{"compound": "PdCr3Te8", "space_group": "R-3m", "method": "r2SCAN+rVV10", "principal EFG component Vzz at the Pd site [×10²¹ V/m²]": -0.17, "palladium electric field gradient (EFG) asymmetry parameter": 0.00, "magnitude of the Pd quadrupole coupling constant [MHz]": 2.66, "position of the highest-frequency peak in the palladium NQR spectrum [MHz]": 0.799, "principal EFG component Vzz at the Cr site [×10²¹ V/m²]": -0.45, "chromium electric field gradient (EFG) asymmetry parameter": 0.28}
{"compound": "Ba2PF", "space_group": "P3m1", "method": "r2SCAN+rVV10", "principal EFG component Vzz at the P site [×10²¹ V/m²]": 1.73, "phosphorus electric field gradient (EFG) asymmetry parameter": 0.00, "principal EFG component Vzz at the F site [×10²¹ V/m²]": -1.37, "fluorine electric field gradient (EFG) asymmetry parameter": 0.00}
{"compound": "Sr₂Al₃Sn", "space_group": "R-3m", "method": "r2SCAN", "principal EFG component Vzz at the Sr site [×10²¹ V/m²]": -1.32, "strontium electric field gradient (EFG) asymmetry parameter": 0.00, "magnitude of the Sr quadrupole coupling constant [MHz]": 9.72, "position of the highest-frequency peak in the strontium NQR spectrum [MHz]": 1.62, "principal EFG component Vzz at the Al site [×10²¹ V/m²]": 1.67, "aluminum electric field gradient (EFG) asymmetry parameter": 0.85}
{"compound": "Mg2RhPt", "space_group": "P4/mmm", "method": "r2SCAN", "principal EFG component Vzz at the Mg site [×10²¹ V/m²]": -0.12, "magnesium electric field gradient (EFG) asymmetry parameter": 0.23, "magnitude of the Mg quadrupole coupling constant [MHz]": 0.575, "position of the highest-frequency peak in the magnesium NQR spectrum [MHz]": 0.171, "principal EFG component Vzz at the Rh site [×10²¹ V/m²]": -0.97, "rhodium electric field gradient (EFG) asymmetry parameter": 0.00}
{"compound": "Sc₂AuGa", "space_group": "P4/mmm", "method": "r2SCAN", "principal EFG component Vzz at the Sc site [×10²¹ V/m²]": 0.10, "scandium electric field gradient (EFG) asymmetry parameter": 0.00, "magnitude of the Sc quadrupole coupling constant [MHz]": 0.543, "position of the highest-frequency peak in the scandium NQR spectrum [MHz]": 0.116, "principal EFG component Vzz at the Ga site [×10²¹ V/m²]": -3.51, "gallium electric field gradient (EFG) asymmetry parameter": 0.00}
{"compound": "Hf₂ZnGa", "space_group": "P4/mmm", "method": "r2SCAN", "principal EFG component Vzz at the Hf site [×10²¹ V/m²]": 12.4, "hafnium electric field gradient (EFG) asymmetry parameter": 0.45, "magnitude of the Hf quadrupole coupling constant [MHz]": 1013, "position of the highest-frequency peak in the hafnium NQR spectrum [MHz]": 213, "principal EFG component Vzz at the Zn site [×10²¹ V/m²]": -4.67, "zinc electric field gradient (EFG) asymmetry parameter": 0.00}
{"compound": "La₂ZnCoO₆", "space_group": "R-3", "method": "r2SCAN+U", "principal EFG component Vzz at the La site [×10²¹ V/m²]": 7.59, "lanthanum electric field gradient (EFG) asymmetry parameter": 0.00, "magnitude of the La quadrupole coupling constant [MHz]": 37.8, "position of the highest-frequency peak in the lanthanum NQR spectrum [MHz]": 8.10, "principal EFG component Vzz at the Zn site [×10²¹ V/m²]": 0.74, "zinc electric field gradient (EFG) asymmetry parameter": 0.00}
{"compound": "TlGeCl2F", "space_group": "P21/m", "method": "r2SCAN+rVV10", "principal EFG component Vzz at the Tl site [×10²¹ V/m²]": 3.51, "thallium electric field gradient (EFG) asymmetry parameter": 0.65, "principal EFG component Vzz at the Ge site [×10²¹ V/m²]": -15.2, "germanium electric field gradient (EFG) asymmetry parameter": 0.11, "magnitude of the Ge quadrupole coupling constant [MHz]": 72.2, "position of the highest-frequency peak in the germanium NQR spectrum [MHz]": 12.0}